YZr3Al8 (R3m, no. 160) by r2SCAN meta-GGA => cell volume V (hexagonal axes, 36 atoms) 655.6 Å³
Al5N3P2 (I4/mmm, no. 139) by SOGGA => cell volume V 234.5 Å³, number of atoms in the cell 20, volume per atom 11.72 Å³